First-principles data

compound & symmetry & case & measured & functional & theoretical bandgap energy [eV] \\
\hline
HfTiO4 & I41/amd & - & HfTiO4 (orthorhombic, Pbcn): optical gap = 3.42 eV (film, annealed, indirect allowed transition, XPS Hf:Ti 0.38:0.62, optical absorption) & r2SCAN meta-GGA & 4.05 \\
KAg$_2$SbSe$_4$ & I$\bar{4}$2m, no. 121 & ε$_{biax}$ = +1% in the (100) plane, all other strains zero & - & HSE06 hybrid DFT & 1.11 \\